| Crystal | Symmetry | Functional | Result |
|---|---|---|---|
| VBaO2H | #123 | DFT-HSE06 | unit cell volume (Z = 1) 62.41 Å³ |
| AlB2N2P | P3m1 | MACE-MPA-0 (machine-learned potential) | unit-cell volume 56.39 Å³; number of formula units Z 1 |
| Ni3Cu3Mo4 | #156 | MACE-MPA-0 (machine-learned potential) | unit cell volume 135.2 Å³; number of atoms in the cell 10 |
| chalcopyrite BeGeN2 | - | DFT-r2SCAN | conventional cell volume 147.0 Å³; number of formula units Z 4; volume per atom 9.190 Å³ |
| YBa2O3F | #129 | r2SCAN+D3(BJ) | unit cell volume (14 atoms) 257.8 Å³ |
| Sr3NBi | Pm-3m | DFT-PBE | unit cell volume 145.3 Å³; number of formula units Z 1 |
| VTaTe4 | P2/m | PBE+D3(BJ) | volume of the unit cell 148.0 Å³; number of atoms in the cell 6 |
| InNaK2P2 | #72 | DFT-r2SCAN | unit cell volume 656.9 Å³; number of formula units Z 4 |
| ordered Cd0.5Zn0.5S | #115 | Stillinger-Weber (force field) | unit cell volume (4 atoms) 88.63 Å³; volume per atom 22.16 Å³ |
| IrO3 | #182 | DFT-r2SCAN | unit-cell volume (Z = 2) 83.63 Å³ |
| BiIn2Ag6Sb | #187 | MACE-MPA-0 (machine-learned potential) | unit cell volume (Z = 1) 237.3 Å³ |
| InSI | #62 | r2SCAN+rVV10 | unit-cell volume 423.8 Å³; number of atoms in the cell 12 |
| half-Heusler ZnLiP | - | DFT-r2SCAN | unit cell volume 185.8 Å³; number of atoms in the cell 12 |
| Mn2TeO6 | #3 | r2SCAN+U | conventional cell volume 213.1 Å³; number of formula units Z 2 |
| irarsite (IrAsS) | #198 | vdW-DF3-opt2 | cell volume (Z = 4) 197.0 Å³ |
| PtNi | #139 | DFT-r2SCAN | volume of the unit cell (16 atoms) 210.2 Å³ |